First-principles data

| Compound | Symmetry | System | Functional | Result |
|---|---|---|---|---|
| β-silicon nitride | - | point defect N(Si) | HSE06 | zero phonon line (hole capture at charge -2) 3.02 eV; relaxation energy (hole capture at charge -2) 1.18 eV; emission peak if radiative (hole capture at charge -2) 1.84 eV; emission width at 300 K (hole capture at charge -2) 0.80 eV |
| PaPtBe | P63/mmc | - | r2SCAN | absorption of a small sphere in water (400 to 700 nm) 13 μm²/μm³; absorption of a small sphere in water (700 to 1350 nm) 4.0 μm²/μm³ |
| VFe4Ir | C2/m | - | r2SCAN | states at Fermi level with spin-orbit coupling 0.57 per eV per atom; cohesive energy with spin-orbit coupling 5.08 eV/atom |
| Cr2MoO8 | Cm | - | r2SCAN+U+rVV10 | energy above hull 97 meV/atom; density 3.76 g/cm³ |
| MnTi(SO4)3 | R3c | - | r2SCAN+U | rms displacement at 298 K (O, c) 0.116 Å; rms displacement at 298 K (O, perpendicular to c) 0.121 Å |
| CsNaAgCl3 | P21/m | - | r2SCAN with spin–orbit coupling | r2SCAN gap with the coupling 3.15 eV |
| NdTeCl | P4/nmm | - | HSE06 | undoped Seebeck coefficient with scattering by density of states (600 K) -642 μV/K; undoped Seebeck coefficient with scattering by density of states (900 K) -466 μV/K |
| LaAu3Zn4 | P4/mmm | - | r2SCAN | quadrupole coupling size (Zn) 5.30 MHz; highest NQR line (Zn) 1.40 MHz |